Crystal  Symmetry  System  Method  Chemical isomer shift of antimony with respect to InSb [mm/s]  Quadrupole coupling eQV_zz at the Sb site [mm/s]  Electric field gradient V$_{zz}$ at Sb [×10²¹ V/m²]  Antimony electric field gradient (EFG) asymmetry parameter
TaSbO$_4$  #7  121Sb Mössbauer effect  r²SCAN  -6.87  11.50  -26.2  0.13
Cs$_2$CaEuSb$_2$  #115  121Sb Mössbauer effect  r2SCAN+rVV10  1.24  2.82  -6.42  0.23
Fr$_2$SbI$_5$  #107  121Sb Mössbauer effect  r2SCAN+rVV10  -6.80  4.11  -9.37  0.00
La$_4$GeSbSe$_2$  #10  121Sb Mössbauer effect  r2SCAN+rVV10  1.14  -0.99  2.26  0.75
Eu$_3$SbO$_7$  #63  121Sb Mössbauer effect  r²SCAN  7.97  -5.76  13.1  0.36
Cs$_2$RbSb$_2$Cl$_9$  #164  121Sb Mössbauer effect  r2SCAN+rVV10  -9.55  2.14  -4.89  0.00
Rh2SbAs  Pmc21  121Sb Mössbauer spectrum  r²SCAN  0.97  5.19  -11.8  0.95